DFT results

Formula & Space group & System & Theory & Remark & Result \\
\hline
monoclinic Zr$_{3}$O$_{3}$N$_{2}$ & Cm & C on the N site, 2a site (0.09, 0, 0.18), most favorable growth conditions for the defect & r2SCAN with HSE06 band edges & further charges may be stable & energy of formation for net charge +1 with the electron chemical potential at the VBM 2.29 eV; energy of formation for net charge 0 with the electron chemical potential at the VBM 3.48 eV; energy of formation for net charge -1 with the electron chemical potential at the VBM 4.76 eV \\
triclinic RaOs$_{2}$F$_{12}$ & P$\bar{1}$ & - & r2SCAN+rVV10 & - & net magnetization 0.00 Bohr magnetons per atom \\
tetragonal Ba$_{2}$Gd$_{2}$O$_{5}$ & P4mm & - & r²SCAN & - & AFM–PM transition temperature T$_{N}$ 3.2 K; T$_{MF}$ 7.3 K; Curie–Weiss θ -6.8 K; magnon bandwidth W 0.61 meV; highest magnon speed 0.042 km/s \\
Ge2NdPd2 & I4/mmm & - & r²SCAN & - & colour parameter L* 71; CIE 1976 a* coordinate 5; yellowness (b*) 7; CIELAB chroma 9 \\
monoclinic Cu$_{2}$GeO$_{3}$ & Cc & - & r2SCAN with spin–orbit coupling & The undoped crystal's own electrons and holes change the coefficient by 10 μV/K or more up to 10¹⁸ per cm³ at 300 K, up to 10²⁰ at 600 K and up to 10²¹ at 900 K, and the second set's often at heavier doping and lower temperature too. Those values, of which some even have their sign reversed, hang on the gap, and on giving electrons and holes the same relaxation time. r2SCAN usually makes a gap too narrow. HSE06 gives these bands a gap of 1.53 eV & ratio of electrical conductivity to relaxation time along the highest-conductivity axis at room temperature without doping 0.012 ×10¹⁸ per Ω m s; ratio of electrical conductivity to relaxation time along the highest-conductivity axis at 600 K without doping 0.66 ×10¹⁸ per Ω m s; ratio of electrical conductivity to relaxation time along the highest-conductivity axis at 900 K without doping 3.1 ×10¹⁸ per Ω m s; electrical conductivity divided by relaxation time (undoped, second-best conducting axis, 300 K) 0.0073 ×10¹⁸ per Ω m s; electrical conductivity divided by relaxation time (undoped, second-best conducting axis, 600 K) 0.42 ×10¹⁸ per Ω m s; electrical conductivity divided by relaxation time (undoped, second-best conducting axis, 900 K) 2.1 ×10¹⁸ per Ω m s \\
4H-SiC & P63mc & interstitial F & HSE06 & - & μ$_{spin}$(q = +1) 0 Bohr magnetons; μ$_{spin}$(q = -1) 0 Bohr magnetons \\
tetragonal Cs$_{5}$S$_{2}$I & I4/mcm & - & r2SCAN+rVV10 & - & ΔE$_{f}$ -1.38 eV/atom \\
trigonal Sr$_{3}$Ga$_{3}$Ge$_{2}$TaO$_{14}$ & P321 & valence-band holes & HSE06 with spin–orbit coupling & - & thermopower at room temperature for a doping level of 1e+18 cm⁻³ 742 uV/K; thermopower at room temperature for a doping level of 1e+19 cm⁻³ 544 uV/K; thermopower at room temperature for a doping level of 1e+20 cm⁻³ 348 uV/K; thermopower at room temperature for a doping level of 1e+21 cm⁻³ 158 uV/K \\
trigonal SrMg$_{2}$As$_{2}$ & P$\bar{3}$m1 & valence-band holes & r2SCAN with spin–orbit coupling & - & highest power factor normalised by the relaxation time at 600 K with a Seebeck coefficient of magnitude no less than 100 microvolts per K 22 ×10¹⁰ W/(m K² s) \\
hexagonal Sc$_{3}$RuCo$_{2}$Sn$_{3}$ & P$\bar{6}$2m & In on the Sn site, 1 out of 9 & HSE06 & - & density of electronic states g(E) within roughly 0.4 eV on either side of the Fermi level 0.276 states/eV per atom; spin polarization ratio near the Fermi energy -11.58 %; net magnetic moment of the simulation cell (spin only) 7.366 Bohr magnetons; largest atomic spin magnetic moment 1.807 Bohr magnetons \\
CaZrN2 & Imma & - & PBEsol & - & ΔE$_{f}$ -1.54 eV/atom \\
tetragonal Fe$_{2}$WAl & P4/mmm & - & r²SCAN & - & Fe 3d PDOS per atom integrated over occupied states 6.8; occupied Fe 3d band center relative to the Fermi level -2.15 eV; W 5d PDOS per atom integrated over occupied states 5.0; occupied W 5d band center relative to the Fermi level -2.67 eV; Al 3p PDOS per atom integrated over occupied states 2.5; occupied Al 3p band center relative to the Fermi level -3.75 eV \\